Simulation summary

Formula	Space group	System	Functional	Resistivity at 300 K [μΩ cm]	lab value
cubic ordered Ta₀.₅Nb₀.₅	Pm3̄m, no. 221	lattice parameters set to TaMo values	DFT-PBEsol	10.9	unstrained Ta0.5Nb0.5 (alloy, Im-3m): resistivity 16.66 μΩ cm (300 K, drawn wire)
orthorhombic LiAl₂B₄	Immm, no. 71	-	DFT (r2SCAN)	3.8	-